Simulation summary

r2SCAN+rVV10 run on tetragonal Cs3In2AlTe6 (space group I4/mcm) finished: unit cell volume (48 atoms) = 1833 Å³
r2SCAN run on hexagonal BaYZn3GaO7 (space group P6_3mc) finished: unit cell volume (Z = 2) = 358.3 Å³, volume per atom = 13.78 Å³
r2SCAN+U run on monoclinic Cu8Al15SbO32 (space group C2/m) finished: unit cell volume (Z = 2) = 1077 Å³
PBEsol run on IrNiSi2 (space group Pmn21) finished: unit cell volume = 105.0 Å³, number of atoms in the cell = 8
AM05 run on trigonal HfV5 (space group P-3m1) finished: unit cell volume (6 atoms) = 85.74 Å³
PBEsol run on FrNaTe (space group P4/nmm) finished: unit cell volume = 240.7 Å³, number of atoms in the cell = 6
PBE+SOC run on trigonal Se (space group P3_121) (remark: doubtful: it relaxed to a cell whose proportions differ from the given one's by over 8%) finished: unit cell volume = 89.57 Å³, number of atoms in the cell = 3
r2SCAN run on trigonal Ga3AlN4 (space group P3m1) finished: unit cell volume (8 atoms) = 89.06 Å³
r2SCAN run on monoclinic Ca2HfZrO6 (space group P2_1/c) finished: unit cell volume = 255.8 Å³, number of formula units Z = 2, volume per atom = 12.79 Å³
EAM (force field) run on Co2NiAl (space group I4/mmm) finished: unit cell volume = 98.42 Å³, number of formula units Z = 2, volume per atom = 12.30 Å³
r2SCAN run on cubic Co7Ni (space group Fm-3m) finished: unit cell volume (32 atoms) = 344.3 Å³
r2SCAN run on orthorhombic IrAgIn2 (space group Pmmm) finished: unit cell volume = 72.96 Å³, number of formula units Z = 1
PBEsol run on rhombohedral SrZrO3 (space group R3m) finished: unit cell volume (hexagonal axes) = 212.7 Å³, number of atoms in the cell = 15
r2SCAN+U run on cubic Sc2O3 (space group Ia-3) finished: unit cell volume (Z = 16) = 951.2 Å³
rev-vdW-DF2 run on alpha-TiNBr (space group Pmmn) finished: unit cell volume = 110.0 Å³, number of atoms in the cell = 6
HSE06 run on rhombohedral PbMnF6 (space group R-3) finished: unit cell volume (hexagonal axes, Z = 3) = 415.1 Å³
r2SCAN+rVV10 run on Na9Sn4 (space group Cmcm) finished: unit cell volume = 1430 Å³, number of atoms in the cell = 52
PBEsol run on hexagonal VNb3N4 (space group P-6m2) finished: unit cell volume (Z = 1) = 80.98 Å³
SevenNet-0 (machine-learned potential) run on orthorhombic YInO3 finished: unit cell volume = 268.5 Å³, number of atoms in the cell = 20
PBE+D3 run on bcc Fe (space group Im-3m) finished: unit cell volume = 22.10 Å³, number of atoms in the cell = 2
PBEsol run on tetragonal WMo2 (space group I4/mmm) finished: unit cell volume (6 atoms) = 92.60 Å³, volume per atom = 15.43 Å³
PBEsol run on hexagonal Pt2Ge (space group P6_3/mmc) finished: unit cell volume (6 atoms) = 91.82 Å³
PBEsol run on Ta7Nb2Ga4C6 (space group P2/m) finished: unit cell volume = 506.9 Å³, number of atoms in the cell = 38
r2SCAN run on RbLiH2Br4 (space group I222) finished: unit cell volume (16 atoms) = 437.4 Å³